{"compound": "monoclinic Sn2SF2", "space_group": "C2/m", "method": "rev-vdW-DF2", "magnetic moment per formula unit [μB]": 0.00}
{"compound": "CsNiMo2O8", "space_group": "P-3", "method": "r2SCAN meta-GGA", "remark": "another spin order may be lower", "total spin moment [μB/formula unit]": 2.44}
{"compound": "tetragonal NaMn4F13", "space_group": "I-4", "method": "r2SCAN meta-GGA", "remark": "another spin order may be lower", "magnetic moment [μB per formula unit]": 16.00}
{"compound": "La2Ni17B3", "space_group": "R-3m", "method": "DFT (PBE)", "total magnetic moment [μB/formula unit]": 0.00}